Computed values

When PtCrSnO₆ (space group P4₂nm) is calculated with r2SCAN shifted to the HSE06 gap, the n(E ⊥ c) at 589 nm is 0.69 and the refractive index at 589 nm for light polarized along c is 1.65. We ran r2SCAN meta-GGA on LaSnF₇ (space group P2₁) and found that its C46 is 2.5 GPa. We ran r2SCAN + SOC on holes in Ba2Sr(BO3)2 (space group C2/m) and found that its thermopower S with 1e+18 carriers/cm³ at 900 K is 827 μV/K, its thermopower S with 1e+19 carriers/cm³ at 900 K is 628 μV/K, its thermopower S with 1e+20 carriers/cm³ at 900 K is 430 μV/K and its thermopower S with 1e+21 carriers/cm³ at 900 K is 235 μV/K. When Rb₃SrCa₂Cl₉ (space group P3̄m1) is calculated with r2SCAN+rVV10, the Rb 4p orbital occupancy per atom is 6.0, the occupied Rb 4p band center relative to the valence band maximum is -8.90 eV, the Cl 3p orbital occupancy per atom is 5.8 and the occupied Cl 3p band center relative to the valence band maximum is -0.95 eV. We ran r2SCAN+rVV10 on Tl2SiS3 (space group P-1) and found that its cell volume per atom is 25.8 Å^3/atom. When Ca₃Dy₂UN₆ (space group C2/m) is calculated with r2SCAN meta-GGA, the conduction-band effective mass is 4.00 m0. When Mg₂NiAs₂ (space group P6₃/mmc) is calculated with r2SCAN meta-GGA (remark: metallic, and in good metals electrons carry most of the heat), the B/G is 2.37, the longitudinal speed of sound is 5.14 km s⁻¹, the shear wave velocity is 2.67 km s⁻¹, the average sound velocity is 2.99 km s⁻¹, the Debye temperature T_D is 346 K and the minimum lattice thermal conductivity is 0.88 W/m-K. When NdCrB₄ (space group Pbam) is calculated with r2SCAN meta-GGA, the EFG tensor eigenvalue V_zz for Cr is 2.61 ×10²¹ V/m², the EFG asymmetry parameter η at the Cr site is 0.38, the Cr quadrupolar coupling magnitude is 9.48 MHz and the maximum chromium nuclear quadrupole resonance (NQR) frequency is 4.85 MHz.